We ran r²SCAN+rVV10 on InSe (0001) [P-6m2] with a tetragonal AgAlSe2 (101) overlayer and found that its work of separation is 0.22 J/m², its closest atomic contact across the interface is 2.93 Å and its interface dipole (ID) is 0.27 eV. We ran r²SCAN+rVV10 on t-HfO2 (001) with an orthorhombic ZnSb (100) overlayer and found that its work of separation is 0.436 J/m², its closest atomic contact across the interface is 2.05 Å and its interface dipole (ID) is -0.184 eV. When the MoSi2 (001)/Al3Sc (111) interface is calculated with r²SCAN+rVV10, the work of separation is 2.67 J/m², the work of adhesion (capped at twice the metal surface energy) is 2.67 J/m², the contact angle is 39 ° and the interfacial distance is 2.11 Å. We ran r²SCAN+rVV10 on cubic MgAu (110) with an orthorhombic PdGe (101) overlayer and found that its work of separation is 2.08 J/m², its closest atomic contact across the interface is 2.62 Å and its work function difference (film minus the substrate) is 0.532 eV. When rhombohedral BaTiO3 (11-20) with a hexagonal Hf5Al3N (10-10) overlayer is calculated with r²SCAN+rVV10 (remark: this method failed a lab check: work of separation), the work of separation is 1.90 J/m². When P63/mmc Dy(10-10) on R-3m SmSI(0001) is calculated with r²SCAN+rVV10 (remark: this method failed a lab check: work of separation), the work of separation is 0.49 J/m². When rhombohedral MoS2 (0001) with an orthorhombic SrCaSi (001) overlayer is calculated with r²SCAN+rVV10, the work of separation is 0.78 J/m², the closest atomic contact across the interface is 2.85 Å and the interface dipole (ID) is -2.20 eV. We ran r²SCAN+rVV10 on cubic Mg2Ge (110) with a B2 YbIn (110) overlayer (remark: this method failed a lab check: work of separation) and found that its work of separation is 1.52 J/m². We ran r²SCAN+rVV10 on B3 BeTe (110) with an orthorhombic AlGaN2 (100) [wurtzite (11-20)] overlayer and found that its work of separation is 1.03 J/m², its closest atomic contact across the interface is 1.60 Å and its interface dipole (ID) is -0.40 eV. We ran r²SCAN+rVV10 on orthorhombic LiC (101) with a TaN (10-10) [P-6m2] overlayer (remark: this method failed a lab check: work of separation) and found that its work of separation is 0.37 J/m². When tetragonal Bi2O2Te (101) with a tetragonal NbAs (103) overlayer is calculated with r²SCAN+rVV10 (remark: this method failed a lab check: work of separation), the work of separation is 0.57 J/m². We ran r²SCAN+rVV10 on stannite-type Cu2CdSnTe4 (001) with a cubic HfN (100) overlayer (remark: this method failed a lab check: work of separation) and found that its work of separation is 1.52 J/m². When t-ZrO2 (101) with an orthorhombic SrV2O6 (100) overlayer is calculated with r²SCAN+rVV10, the work of separation is 0.357 J/m², the closest atomic contact across the interface is 2.26 Å and the interface dipole (ID) is -0.777 eV. We ran r²SCAN+rVV10 on hexagonal WSe2 (0001) with a rhombohedral RbLuO2 (0001) overlayer and found that its work of separation is 0.335 J/m², its closest atomic contact across the interface is 3.67 Å and its interface dipole (ID) is -2.62 eV. We ran r²SCAN+rVV10 on tetragonal LuVO4 (110) with an orthorhombic CoB (001) overlayer (remark: this method failed a lab check: work of separation) and found that its work of separation is 1.51 J/m². When C2/m TaTe2(20-1) on P63/mmc Cr2AlC(0001) is calculated with r²SCAN+rVV10, the work of separation is 2.01 J/m², the closest atomic contact across the interface is 2.51 Å and the work function difference (film minus the substrate) is 0.20 eV. When t-ZrO2 (100) with a tetragonal GeO2 (110) overlayer, fit 2 is calculated with r²SCAN+rVV10, the work of separation is 1.46 J/m², the closest atomic contact across the interface is 1.79 Å and the interface dipole (ID) is 2.49 eV. When cubic ThO2 (111) with a cubic Ca (111) overlayer, fit 2 is calculated with r²SCAN+rVV10 (remark: this method failed a lab check: work of separation), the work of separation is 1.05 J/m². We ran r²SCAN+rVV10 on antifluorite Na2Te (111) with an ε-GaSe (0001) overlayer and found that its work of separation is 0.205 J/m², its closest atomic contact across the interface is 3.08 Å and its interface dipole (ID) is 0.235 eV. We ran r²SCAN+rVV10 on rhombohedral NaTmS2 (0001) with a cubic Nb3Sn (111) overlayer (remark: this method failed a lab check: work of separation) and found that its work of separation is 1.08 J/m². We ran r²SCAN+rVV10 on the Y2SiO5 (001)/Sn (100) interface (remark: this method failed a lab check: a work of adhesion's change between two substrates) and found that its work of separation is 0.65 J/m², its work of adhesion (capped at twice the metal surface energy) is 0.65 J/m² and its contact angle is 85 °. When orthorhombic RbO (011) with an orthorhombic CuSe2 (010) overlayer is calculated with r²SCAN+rVV10 (remark: this method failed a lab check: work of separation), the work of separation is 0.541 J/m². When F-43m GaP(110) on Ia-3 Gd2O3(110) is calculated with r²SCAN+rVV10, the work of separation is 1.57 J/m², the closest atomic contact across the interface is 1.90 Å and the interface dipole (ID) is 2.94 eV. We ran r²SCAN+rVV10 on cubic MgSe (100) with a tetragonal ZnGa2Te4 (100) overlayer and found that its work of separation is 0.18 J/m², its closest atomic contact across the interface is 3.35 Å and its interface dipole (ID) is -0.07 eV. We ran r²SCAN+rVV10 on orthorhombic CaSnO3 (010) with a cubic KZnF3 (100) overlayer and found that its work of separation is 2.16 J/m², its closest atomic contact across the interface is 1.93 Å and its interface dipole (ID) is 0.833 eV. We ran r²SCAN+rVV10 on orthorhombic Ag3PS4 (010) with a scheelite-type CaZnF4 (112) overlayer and found that its work of separation is 0.517 J/m², its closest atomic contact across the interface is 2.39 Å and its interface dipole (ID) is 0.312 eV. We ran r²SCAN+rVV10 on I4/mmm TiH2(101) on Fm-3m Pb(111) and found that its work of separation is 0.97 J/m², its closest atomic contact across the interface is 2.39 Å and its work function difference (film minus the substrate) is 0.65 eV. When Im-3m Mo(110) on P63mc BeO(11-20) is calculated with r²SCAN+rVV10 (remark: this method failed a lab check: work of separation), the work of separation is 1.19 J/m². We ran r²SCAN+rVV10 on cubic CdTe (110) with an orthorhombic YSi (111) overlayer (remark: this method failed a lab check: work of separation) and found that its work of separation is 0.88 J/m². We ran r²SCAN+rVV10 on tetragonal Cu2CdSnS4 (001) with a hexagonal TaS2 (0001) overlayer (remark: this method failed a lab check: work of separation) and found that its work of separation is 0.446 J/m². When fcc Cu (111) with a tetragonal V8N (100) overlayer, fit 2 is calculated with r²SCAN+rVV10, the work of separation is 4.16 J/m², the closest atomic contact across the interface is 2.36 Å and the work function difference (film minus the substrate) is -0.117 eV. When the tetragonal zirconia-structured ZrO2 (001)/AgMg (110) interface is calculated with r²SCAN+rVV10 (remark: this method failed a lab check: a work of adhesion's change between two substrates), the work of separation is 0.960 J/m², the work of adhesion (capped at twice the metal surface energy) is 0.956 J/m² and the contact angle is 97.0 °.